Calculated properties

When rhombohedral Ag2MnWO6 (space group R3) is calculated with LDA+U, the magnetic moment per atom is 0.30 Bohr magnetons per atom.
When tetragonal HfCrAu6 (space group P4/mmm) is calculated with DFT (r2SCAN) (remark: not the ground state), the magnetic moment per atom is 0.60 Bohr magnetons per atom.
We ran hybrid DFT (HSE06) on rhombohedral V3MoO6 (space group R3) and found that its magnetic moment per atom is 0.00 Bohr magnetons per atom.
When monoclinic Cs4Pb3PuBr12 (space group C2/m) is calculated with r2SCAN+U, the magnetic moment per atom is 0.30 Bohr magnetons per atom.
When trigonal Mo2SSe2Te (space group P3m1) (same cell size and shape as Hf2SSe2Te) is calculated with PBEsol+SOC, the magnetic moment per atom is 0.00 Bohr magnetons per atom.
When monoclinic AmCl2 (space group P21/c) is calculated with HISS, the magnetic moment per atom is 2.33 Bohr magnetons per atom.
We ran DFT (r2SCAN) on monoclinic VFe6Al5 (space group P2/m) and found that its magnetic moment per atom is 0.00 Bohr magnetons per atom.
When orthorhombic HfTaWSb (space group Cmcm) is calculated with r2SCAN+rVV10, the magnetic moment per atom is 0.00 Bohr magnetons per atom.
When orthorhombic BaZnGeSe4 (space group Ama2) is calculated with DFT (r2SCAN), the magnetic moment per atom is 0.00 Bohr magnetons per atom.
We ran hybrid DFT (HSE06) on triclinic BaCuAl3N4 (space group P-1) and found that its magnetic moment per atom is 0.00 Bohr magnetons per atom.
When cubic RbBaLuSeO6 (space group F-43m) is calculated with DFT (r2SCAN), the magnetic moment per atom is 0.00 Bohr magnetons per atom.
When D019 WCo3 (space group P63/mmc) (biaxial ε_∥ = -3%, (0001) plane) is calculated with LDA (VWN), the magnetic moment per atom is 0.00 Bohr magnetons per atom.
We ran DFT (r2SCAN) on LiSr2US5 (space group Cmc21) and found that its magnetic moment per atom is 0.00 Bohr magnetons per atom.
We ran r2SCAN+U on double perovskite La2NiTiO6 and found that its magnetic moment per atom is 0.00 Bohr magnetons per atom.
We ran r2SCAN+U on rhombohedral CaCd2NpO6 (space group R3) and found that its magnetic moment per atom is 0.10 Bohr magnetons per atom.
When In2GeSe2 (space group Pnma) is calculated with r2SCAN+rVV10, the magnetic moment per atom is 0.00 Bohr magnetons per atom.
When tetragonal YCuAlP (space group P4/nmm) is calculated with r2SCAN+rVV10, the magnetic moment per atom is 0.00 Bohr magnetons per atom.
We ran DFT (r2SCAN) on monoclinic Ca2SnSe3 (space group C2/m) and found that its magnetic moment per atom is 0.00 Bohr magnetons per atom.
When trigonal NbVTe4 (space group P-3m1) (superlattice period 3 + 3) is calculated with r2SCAN+D3(BJ), the magnetic moment per atom is 0.23 Bohr magnetons per atom.
When tetragonal FePd2Pt5 (space group P4/mmm) is calculated with DFT (r2SCAN), the magnetic moment per atom is 0.72 Bohr magnetons per atom.
When orthorhombic Ba4NiAgO8 (space group Cmmm) (-2% [100] uniaxial strain) is calculated with DFT (PBEsol), the magnetic moment per atom is 0.05 Bohr magnetons per atom.
We ran DFT (r2SCAN) on cubic Na15Pb4 (space group I-43d) and found that its magnetic moment per atom is 0.04 Bohr magnetons per atom.
We ran DFT (r2SCAN) on Ti6V2Mo (space group P-1) and found that its magnetic moment per atom is 0.00 Bohr magnetons per atom.
When Ni2Pd6Te (space group I4/mmm) is calculated with DFT (PBEsol) (remark: the magnetic order is undecided), the magnetic moment per atom is 0.27 Bohr magnetons per atom.
When Li3CeNp2Se6 (space group C2/m) is calculated with DFT (r2SCAN), the magnetic moment per atom is 0.75 Bohr magnetons per atom.
We ran r2SCAN+rVV10 on monoclinic Ag3MgCl8 (space group C2/m) and found that its magnetic moment per atom is 0.00 Bohr magnetons per atom.
When Hg2PI (space group Pmma) is calculated with HSE06+D3, the magnetic moment per atom is 0.00 Bohr magnetons per atom.
We ran DFT (r2SCAN) on In2SiO3 (space group P-1) and found that its magnetic moment per atom is 0.00 Bohr magnetons per atom.
When monoclinic Mn2Co2Al7 (space group C2/m) (biaxial ε_∥ = +1%, (001) plane) is calculated with DFT (PBEsol) (remark: doubtful: this method may have relaxed the cell to another structure than the given one), the magnetic moment per atom is 0.03 Bohr magnetons per atom.
We ran DFT (r2SCAN) on cubic LaCu7O12 (space group Im-3) and found that its magnetic moment per atom is 0.00 Bohr magnetons per atom.
We ran revTPSS on monoclinic ZrVSi2O7 (space group C2) (ferromagnetic configuration) and found that its magnetic moment per atom is 0.27 Bohr magnetons per atom.
We ran r2SCAN+U on Ra4Mn3AmO12 (space group R-3m) and found that its magnetic moment per atom is 0.00 Bohr magnetons per atom.